tetragonal HfO2 [P4_2/nmc]
functional: r²SCAN
crystallographic density D_x: 10.50 g/cm^3
cohesive energy of the solid: 7.77 eV atom⁻¹
measured: HfO2 (phase not stated): cohesive energy 7.98 eV per atom (atomization enthalpy at 298 K, from measured heats, thermochemical cycle); HfO2 (tetragonal, P42/nmc): density 10 g/cm³

tetragonal NaLaO2 [I4_1/amd]
functional: r²SCAN
crystallographic density D_x: 4.90 g/cm^3
formation energy ΔE_cp relative to the most competing phases: -68 meV/atom
cohesive energy of the solid: 5.56 eV atom⁻¹

KAg3Zn2Cl8 [P-43m]
functional: r²SCAN
crystallographic density D_x: 3.81 g/cm^3
cohesive energy of the solid: 2.77 eV atom⁻¹

hexagonal BaCdBO3F [P-6]
functional: r²SCAN
crystallographic density D_x: 5.204 g/cm^3
average nearest-neighbor distance: 1.824 Å
a-axis length: 5.214 Å
c-axis lattice parameter: 4.439 Å
mean bond length between the Cd site and its 5 nearest neighbours: 2.213 Å

monoclinic Sb3Te7 [C2]
functional: r2SCAN+rVV10
crystallographic density D_x: 6.36 g/cm^3
formation energy ΔE_cp relative to the most competing phases: 2 meV/atom
cohesive energy of the solid: 2.69 eV atom⁻¹

monoclinic Nd5Co2O12 [C2/m]
functional: HSE
crystallographic density D_x: 6.52 g/cm^3
formation energy ΔE_cp relative to the most competing phases: 88 meV/atom

triclinic Zr4Ta4N11 [P-1]
functional: r²SCAN
crystallographic density D_x: 7.89 g/cm^3
formation energy ΔE_cp relative to the most competing phases: 129 meV/atom
cohesive energy of the solid: 7.05 eV atom⁻¹
electronic density of states at the Fermi level N(E_F): 0.15 per eV per atom

monoclinic SrRuCdH6 [Cm]
functional: r²SCAN
crystallographic density D_x: 5.082 g/cm^3
average nearest-neighbor distance: 1.843 Å
a-axis length: 8.615 Å
b-axis length: 4.972 Å
c-axis lattice parameter: 5.493 Å
conventional unit cell angle β: 121.5 degrees